Computed values

According to r2SCAN, Co4AsP3 (space group Pm) has a C11 of 350 GPa, a C12 of 127 GPa, a C13 of 116 GPa, a C22 of 316 GPa, a C23 of 125 GPa and a C33 of 290 GPa.
According to r2SCAN, As2BaNi3 (space group No. 12) has a C11 of 123 GPa, a C12 of 16.9 GPa, a C13 of 73.3 GPa, a C22 of 134 GPa, a C23 of 70.6 GPa and a C33 of 102 GPa.
According to r2SCAN+U, KLi6UO6 (space group R-3m) has a C11 of 157 GPa, a C12 of 69.7 GPa, a C13 of 43.8 GPa, a C33 of 189 GPa, a C44 of 41.7 GPa and a C14 of 18.4 GPa.
At the r2SCAN level, Ba2InMg16 (space group No. 160) shows a C11 of 66.9 GPa, a C12 of 18.6 GPa, a C13 of 12.7 GPa, a C33 of 77.4 GPa, a C44 of 23.4 GPa and a C14 of -0.8 GPa.
At the r2SCAN+U level, Ca2MnNbO6 (space group P21/m) shows a C44 of 100 GPa, a C55 of 73.3 GPa, a C66 of 85.7 GPa, a C15 of 27.1 GPa, a C25 of -3.1 GPa and a C35 of 26.8 GPa.
At the r2SCAN level, IrTi3Zr2 (space group No. 166) shows a C11 of 217 GPa, a C12 of 84.6 GPa, a C13 of 109 GPa, a C33 of 244 GPa, a C44 of 52.4 GPa and a C14 of 15.2 GPa.
At the r2SCAN level, AuCu3Ge4La2 (space group No. 115) shows a C11 of 153 GPa, a C12 of 65.5 GPa, a C13 of 82.0 GPa, a C33 of 155 GPa, a C44 of 61.3 GPa and a C66 of 42.4 GPa.
At the r2SCAN level, Ca3MgO4 (space group No. 65) shows a C11 of 244 GPa, a C12 of 67.2 GPa, a C13 of 64.4 GPa, a C22 of 230 GPa, a C23 of 76.9 GPa and a C33 of 231 GPa.
At the r2SCAN+rVV10 level, C6H15BrN2O4 (space group No. 4) shows a C11 of 18.2 GPa, a C12 of 8.8 GPa, a C13 of 11.1 GPa, a C22 of 29.4 GPa, a C23 of 15.8 GPa and a C33 of 26.3 GPa.
According to r2SCAN, La3TaO7 (space group P-1) has a C44 of 66.1 GPa, a C55 of 84.3 GPa, a C66 of 66.8 GPa, a C14 of 3.7 GPa, a C15 of -1.8 GPa and a C16 of 1.7 GPa.
According to r2SCAN+rVV10, BaLaPt2Sb2 (space group No. 164) has a C11 of 151 GPa, a C12 of 102 GPa, a C13 of 42.3 GPa, a C33 of 94.9 GPa, a C44 of 31.8 GPa and a C14 of 3.0 GPa.
According to r2SCAN+rVV10, BiSc4Te3 (space group No. 139) has a C11 of 167 GPa, a C12 of 20.3 GPa, a C13 of 19.5 GPa, a C33 of 169 GPa, a C44 of 21.3 GPa and a C66 of 20.6 GPa.
According to r2SCAN+rVV10, C10H22O4SeSn2 (space group No. 2) has a C24 of 0.5 GPa, a C25 of -0.4 GPa, a C26 of -1.1 GPa, a C34 of 1.9 GPa, a C35 of -0.8 GPa and a C36 of -1.2 GPa.
At the r2SCAN+rVV10 level, I2OTa (space group No. 12) shows a C11 of 29.5 GPa, a C12 of 5.4 GPa, a C13 of 19.3 GPa, a C22 of 362 GPa, a C23 of 5.1 GPa and a C33 of 103 GPa.
According to r2SCAN+U, NiO8Sr4Ta (space group No. 65) has a C11 of 227 GPa, a C12 of 75.1 GPa, a C13 of 81.9 GPa, a C22 of 251 GPa, a C23 of 68.5 GPa and a C33 of 227 GPa.
According to r2SCAN, Ca2CuGa (space group No. 11) has a C11 of 62.7 GPa, a C12 of 31.4 GPa, a C13 of 23.4 GPa, a C22 of 66.5 GPa, a C23 of 27.8 GPa and a C33 of 60.3 GPa.
At the r2SCAN level, CuMgO8Se2 (space group No. 14) shows a C46 of 2.1 GPa.
At the r2SCAN level, CuGe4Hf4 (space group No. 12) shows a C46 of 5.8 GPa.
At the r2SCAN+U level, CoSO4·H2O (space group No. 15) shows a C11 of 147 GPa, a C12 of 68.2 GPa, a C13 of 39.4 GPa, a C22 of 86.0 GPa, a C23 of 31.2 GPa and a C33 of 82.7 GPa.
At the r2SCAN+rVV10 level, CsCuLa2Se4 (space group No. 63) shows a C11 of 83.0 GPa, a C12 of 33.3 GPa, a C13 of 22.6 GPa, a C22 of 66.4 GPa, a C23 of 36.0 GPa and a C33 of 76.7 GPa.
According to r2SCAN+rVV10, C5H8CuO5 (space group No. 14) has a C46 of -9.5 GPa.
According to r2SCAN, TeO2 (space group P-1) has a C45 of 1.1 GPa, a C46 of 13.5 GPa and a C56 of -0.8 GPa.
According to r2SCAN+rVV10 and r2SCAN, Ba2Se5Si (space group No. 8) has a C44 of 7.3 GPa, a C55 of 7.2 GPa, a C66 of 13.8 GPa, a C15 of 2.3 GPa, a C25 of 2.7 GPa and a C35 of -7.9 GPa.
According to r2SCAN+rVV10, Sc2Te4Zr (space group No. 12) has a C46 of 4.8 GPa.